According to r2SCAN+rVV10, a-As–Sb–Se (35 at.% As, 31 at.% Sb and 34 at.% Se) (remark: a learned potential made the glass) has a density of 5.22 g/cm³.
According to r2SCAN+D4, Ge2Te3 in No. 12 has a density of 4.84 g/cm³ and an energy above competing phases of 41 meV/atom.
According to r2SCAN+rVV10, ScSb3Te6 in C2/m has a density of 6.01 g/cm³ and a cohesive energy of 3.22 eV/atom.
According to r²SCAN, CuZn2Ga in P63/mmc has a density of 7.611 g/cm³, a mean distance to the nearest neighbour of 2.455 Å, a lattice constant a of 4.167 Å, a lattice constant c of 7.663 Å and a mean distance from the Cu site to its 11 nearest neighbours of 2.610 Å.
According to r²SCAN, Ba4Sr5B6N12 in No. 215 has a density of 4.24 g/cm³, an energy above competing phases of 19 meV/atom and a cohesive energy of 5.38 eV/atom.
At the r2SCAN+rVV10 level, NiHfSe4 in No. 164 shows a density of 6.99 g/cm³, an energy above competing phases of 49 meV/atom, a cohesive energy of 4.63 eV/atom and a states at Fermi level of 0.20 per eV per atom.
According to r²SCAN, BaSiBi in No. 12 has a density of 6.08 g/cm³, an energy above competing phases of 83 meV/atom, a cohesive energy of 3.64 eV/atom and a states at Fermi level of 0.16 per eV per atom.
At the r²SCAN level, Y2CuPdO6 in P21/c (remark: elastically unstable) shows a density of 6.51 g/cm³.
At the r²SCAN level, Cu2Au2Te5Se in No. 59 shows a density of 7.85 g/cm³, a cohesive energy of 2.85 eV/atom and a states at Fermi level of 0.57 per eV per atom.
According to r2SCAN+rVV10, α-lead tin fluoride in No. 129 has a density of 7.12 g/cm³, an energy above competing phases of -6 meV/atom and a cohesive energy of 4.21 eV/atom. When PbSnF4 (P4/nmm) is measured, the density is 6.57 g/cm³ (tetragonal, X-ray density).
At the r²SCAN level, Ni2Pd4Cu3Sn3 in No. 156 shows a density of 10.21 g/cm³, a mean distance to the nearest neighbour of 2.584 Å, a lattice constant a of 4.369 Å, a lattice constant c of 10.73 Å and a mean distance from the Pd site to its first shell of neighbours of 2.839 Å.
At the r²SCAN level, Hf2Co7 in Fmmm shows a density of 11 g/cm³.
At the r²SCAN level, Zr4CS in No. 12 (remark: elastically unstable) shows a density of 5.98 g/cm³.
At the r2SCAN+rVV10 level, RaCaTi2O6 in Pm-3m shows a density of 6.19 g/cm³, an energy above competing phases of 57 meV/atom and a cohesive energy of 6.47 eV/atom.
According to r2SCAN+rVV10, AgAsSe in No. 62 has a density of 5.77 g/cm³, an energy above competing phases of 48 meV/atom, a cohesive energy of 3.04 eV/atom and a states at Fermi level of 0.08 per eV per atom.
According to r2SCAN+U, Ti5Nb2O14 in No. 35 has a density of 4.68 g/cm³ and an energy above competing phases of 6 meV/atom.